1. Cd2Al2Se3Te2 in P-3m1: PBEsol+D3(BJ) volume 26 Å3/atom
2. monoclinic Cu2MnS3SeSn in Cm: r2SCAN + SOC magnetocrystalline anisotropy K 0.11 MJ/m³, magnetic anisotropy energy (MAE) 0.11 meV per magnetic atom
3. monoclinic CaFeLaNiO6 in Pc: r2SCAN+U Ca 3d PDOS at EF (states/eV/Ca atom) 0.001, La 5d PDOS at EF (states/eV/La atom) 0.002, La 4f PDOS at EF (states/eV/La atom) 0.001, Ni 3d PDOS at EF (states/eV/Ni atom) 0.040, Fe 3d PDOS at EF (states/eV/Fe atom) 0.047, O 2p PDOS at EF (states/eV/O atom) 0.040
4. monoclinic zirconium triselenide in P21/m, on the r2SCAN+rVV10 structure: PBE0 theoretical energy gap 1.7 eV; vs observed: optical gap 1.2 eV (ZrSe3 type, optical absorption)
5. ZnSiN2 (010) (Pna21) with a SrCaSi (001) (Pnma) overlayer, fit 3: r2SCAN+rVV10 work of separation (WoS) 1.67 J m⁻², minimum interfacial distance 1.80 angstrom, potential step due to the interface dipole -1.98 eV
6. Ba3H5I in P-6m2: r2SCAN+rVV10 mass density 4.77 g/cm³, ΔE vs. competing phases 8 meV per atom, cohesive energy Ec 3.13 eV/atom
7. monoclinic GaGe2S4ScSe in Cm: r²SCAN (remark: without LO-TO splitting) maximum zone-center phonon frequency (no LO-TO splitting) 307 1/cm
8. tetragonal GeIn3La2Pt4 in P-4m2: r²SCAN CIE L* 77, a* (CIELAB colour) 1, b* coordinate in CIELAB colour space 10, metric chroma C*ab 10